DFT results

GeHfTa [I4/mmm] | PBE | density: 12.92 g/cc | cohesive energy of the solid: 6.65 eV/atom | D(EF): 0.42 per eV per atom
Cl16Dy3Na7 [P-1] | r2SCAN+rVV10 | density: 3.00 g/cc | formation energy with respect to competing phases: 24 meV atom⁻¹
GdVO4 [I41/amd] | r²SCAN | density: 5.48 g/cc | formation energy with respect to competing phases: -212 meV atom⁻¹ | cohesive energy of the solid: 6.59 eV/atom; vs measured: density 5.47 g/cm³ (single crystal)
Ba3Lu2O6 [I4/mmm] | r²SCAN | density: 7.20 g/cc | cohesive energy of the solid: 6.16 eV/atom
VW2AlB4 [Pmmm], no spin | r²SCAN | density: 10.30 g/cc | cohesive energy of the solid: 6.60 eV/atom | D(EF): 0.25 per eV per atom
CNORb [Pnma] | r²SCAN | density: 2.32 g/cc | cohesive energy of the solid: 5.06 eV/atom
NaO6Si2V pyroxene | r2SCAN+U | density: 3.51 g/cc | formation energy with respect to competing phases: -42 meV atom⁻¹
LaCuZnP2 [P21/m] | PBE | density: 5.63 g/cc | formation energy with respect to competing phases: -36 meV atom⁻¹ | cohesive energy of the solid: 3.97 eV/atom | D(EF): 0.01 per eV per atom
CaP3 [P-1] | r²SCAN | density: 2.72 g/cc | formation energy with respect to competing phases: -25 meV atom⁻¹ | cohesive energy of the solid: 3.81 eV/atom
BReSi2W4 [I4/mcm] | r²SCAN | density: 15.37 g/cc | cohesive energy of the solid: 7.01 eV/atom | D(EF): 0.45 per eV per atom
CrCu3F12 [R-3c] | r2SCAN+U | density: 4.37 g/cc
LiS2Sc [R-3m] | r2SCAN+rVV10 | density: 2.72 g/cc | formation energy with respect to competing phases: -90 meV atom⁻¹ | cohesive energy of the solid: 5.04 eV/atom